Computed values

| crystal | space group | functional | enthalpy of formation [eV atom⁻¹] |
|---|---|---|---|
| Cl5 Cs2 Ge1 Na1 | Cmc2₁ | r²SCAN+rVV10 | -1.82 |
| Cl6 Hg3 Pu1 Se2 | C2/m | r²SCAN+rVV10 | -1.19 |
| Cl8 Hg2 K1 Sc1 | P-1 | r²SCAN+rVV10 | -1.60 |
| Sr4SbAs | Cmcm | OFR2 | -0.94 |
| BaIn2PbO6 | R-3 | MACE-MPA-0 (machine-learned potential) | -1.78 |
| Rb1 Te14 Y5 | P2₁/m | r²SCAN+rVV10 | -1.18 |
| Li2ZnGeSe4 | Pmn21 | DFT-HSE06 | -0.90 |
| N10 O1 Zr8 | R-3m | DFT-r2SCAN | -1.89 |
| CdPbO3 | R-3 | r²SCAN+rVV10 | -1.18 |
| PrRhS3 | Pnma | DFT-r2SCAN | -1.49 |
| Cu1 O5 Se2 | C2/c | r²SCAN+rVV10 | -0.81 |
| Br1 I7 O2 W2 | P1 | BEEF-vdW | -0.80 |